Q: What does HSE06+D3(BJ) give for a 2D form of TeAsCl [P63mc] (3 monolayers)?
A: The calculated band gap is 0.0 eV.

Task: estimate the r2SCAN+rVV10 result for F-43m InSb(111)A on R-3 ZnTiO3(0001).
Answer: W_sep 0.82 J/m2 and minimum interfacial distance 2.35 Å

Q: What does r2SCAN+D3(BJ) give for HgIrCl6 [C2]?
A: The D(E) averaged from about 0.2 eV below to about 0.2 eV above EF is 0.583 states/eV per atom, the spin polarization near the Fermi level is -75.60 % and the largest on-site spin moment is 0.549 Bohr magnetons.

Task: estimate the DFT (r2SCAN) result for Cr3C2 [Cmcm] (non-spin-polarized).
Answer: calculated band gap 0.0 eV
Experimentally, Cr3C2 (Pnma) has a band gap of 0 eV (metallic, no gap).

Q: What does DFT (r2SCAN) give for Pd2ZnAl6 [C2/m]?
A: The C11 is 196 GPa, the C12 is 94.3 GPa, the C13 is 79.6 GPa, the C22 is 182 GPa, the C23 is 91.6 GPa and the C33 is 181 GPa.

Q: What does r2SCAN+U shifted to the HSE06 gap give for SrCa7Mn5Ti3O24 [Cm]?
A: The static refractive index n(0) is 2.44, the high-frequency dielectric constant is 5.96, the n(589 nm) is 2.69, the Δn(λ → ∞) is 0.020, the birefringence at a wavelength of 589 nm is 0.038 and the optical absorption edge at 1 μm⁻¹ (direct transitions only) is 2.42 eV.

Q: What does DFT-PBEsol give for ZnAlBiS [R3m]?
A: The bulk modulus B is 50 GPa.

Task: estimate the DFT (LDA) result for BaSr3Au4Si4 [C2/m].
Answer: mean atomic volume 24 Å^3/atom

Task: estimate the DFT (r2SCAN) result for LaAcFeN3 [P21/m].
Answer: energy above the convex hull 131 meV/atom, cohesive energy 5.42 eV per atom, ρ 7.18 g/cm3 and heat of formation with spin-orbit effects included -1.005 eV per atom

Q: What does hybrid DFT (HSE06) give for LiNbO3-type MgTiO3 [R3c]?
A: The calculated band gap is 5.1 eV.
Experiment gives MgTiO3 (geikielite, R-3) a band gap of 3.7 eV.

Task: estimate the r2SCAN + spin-orbit coupling result for holes in AgScP2S6 [P-31c].
Answer: largest ratio of power factor to scattering time at room temperature 17 ×10¹⁰ W/(m K² s), largest ratio of power factor to scattering time at 600 K 25 ×10¹⁰ W/(m K² s) and largest ratio of power factor to scattering time at 900 K 27 ×10¹⁰ W/(m K² s)

Q: What does r2SCAN-L give for MgZnAl [P-62m]?
A: The D(E) averaged from about 0.2 eV below to about 0.2 eV above EF is 0.343 states/eV per atom.